Simulation summary

bixbyite La2O3 (111) was studied in band alignment (HSE06, as a correction to r2SCAN), where its conduction-band discontinuity ΔEC with respect to GaN (HSE06 hybrid functional) equals 2.20 eV, its HSE06 valence band offset (hole barrier) from GaN equals -0.46 eV and its minimum carrier injection barrier from GaN at the lowest-energy surface in HSE06 equals -0.46 eV.